Simulation summary

Formula  Space group  Theory  Remark  Result
Au2In  #227  PET-OMat-S (machine-learned potential)  -  unit cell volume (24 atoms) 501.0 Å³
MgSc2S3  P-3m1  DFT-r2SCAN  -  unit cell volume (Z = 1) 106.7 Å³; volume per atom 17.78 Å³
HfTi2Cr2N5  R-3m  MACE-MPA-0 (machine-learned potential)  not the ground state  unit cell volume (hexagonal axes, 30 atoms) 284.5 Å³
CdSnSe2  P4/mmm  MS2  -  cell volume V (4 atoms) 98.00 Å³
TaW2  #164  DFT-PBEsol  -  unit-cell volume 48.69 Å³; number of formula units Z 1
ordered Hf0.5Ti0.5VO4  #71  DFT-PBEsol  -  unit cell volume (24 atoms) 252.9 Å³; volume per atom 10.54 Å³
Li2ZrCl6 (lithium zirconium chloride)  #148  rev-vdW-DF2  -  volume of the unit cell (hexagonal axes, Z = 3) 604.1 Å³
CaNb2O6  Pbcn  PET-MAD-S 1.6+D3(BJ) (machine-learned potential)  -  unit cell volume (Z = 4) 444.8 Å³; volume per atom 12.36 Å³